1. Sr2YWO6 in C2/m: r2SCAN+U largest spin moment within a sphere 0.42 μB
2. MnTaVO<sub>6</sub> in P-31c: r2SCAN+U largest spin moment within a sphere 4.20 μB, mean spin splitting in the top 1 eV of filled states 0.008 eV, mean spin splitting in the bottom 1 eV of empty states 0.015 eV, best other order less best altermagnet 1.7 meV per magnetic atom
3. GdNi<sub>5</sub>Si<sub>3</sub> in Pnma: r2SCAN meta-GGA largest spin moment within a sphere 7.05 μB, best other order less best altermagnet -0.6 meV per magnetic atom
4. LaY<sub>2</sub>In in P4/mmm: r2SCAN meta-GGA largest spin moment within a sphere 0.33 μB
5. ScCrN<sub>2</sub> in R-3m: r2SCAN meta-GGA largest spin moment within a sphere 2.31 μB
6. Ba<sub>4</sub>FeRuO<sub>8</sub> in Cmmm: r2SCAN+U largest spin moment within a sphere 3.93 μB
7. ScZrFeIr in F-43m: r2SCAN meta-GGA largest spin moment within a sphere 1.56 μB
8. CoF3 in P4/mbm: r2SCAN+U largest spin moment within a sphere 3.09 μB, best other order less best altermagnet -66 meV per magnetic atom; vs experiment: CoF3 (R-3c): ordered moment 4.4 μB (for Co, 4.2 K)
9. FeRh<sub>3</sub>Ir in P2<sub>1</sub>/m: r2SCAN meta-GGA largest spin moment within a sphere 3.30 μB
10. MnAs<sub>4</sub> in C2/m: r2SCAN meta-GGA largest spin moment within a sphere 3.81 μB
11. Ta<sub>2</sub>Nb<sub>5</sub>Co<sub>6</sub> in R-3m: r2SCAN meta-GGA largest spin moment within a sphere 1.10 μB
12. alpha-silver neptunyl(V) selenite: r2SCAN+U largest spin moment within a sphere 1.61 μB, best other order less best altermagnet -0.1 meV per magnetic atom
13. NiAl2O4 in Imma: r2SCAN+U largest spin moment within a sphere 1.67 μB
14. YbAu2 in I4/mmm: r2SCAN meta-GGA largest spin moment within a sphere 0.34 μB
15. LiAg<sub>5</sub>F<sub>8</sub> in C2: r2SCAN meta-GGA largest spin moment within a sphere 0.44 μB, mean spin splitting in the top 1 eV of filled states 0.018 eV, mean spin splitting in the bottom 1 eV of empty states 0.038 eV, best other order less best altermagnet 0.4 meV per magnetic atom
16. Cs<sub>2</sub>NiAuO<sub>4</sub> in Fdd2: r2SCAN+U+rVV10 largest spin moment within a sphere 0.79 μB, best other order less best altermagnet -2.6 meV per magnetic atom